Simulation summary

r2SCAN meta-GGA predicts that RbMgSbCl6 in P312 has a mean atomic volume of 31.8 Å^3/atom.

r2SCAN meta-GGA predicts that six-layer hexagonal BaRuO3 has a bulk modulus K of 147 GPa.

r2SCAN+rVV10 predicts that antimony selenide (100) [Pnma]/cadmium diphosphide (100) [Pna21] has a work of interfacial separation of 0.33 J/m^2, a shortest film–substrate distance of 2.71 Å and an interface dipole Δ of -0.10 eV.

r2SCAN+rVV10 predicts that distrontium silicide (001) [Pnma]/tantalum(V) nitride (001) [Cmcm] has a work of interfacial separation of 1.90 J/m^2, a shortest film–substrate distance of 1.91 Å and an interface dipole Δ of -0.685 eV.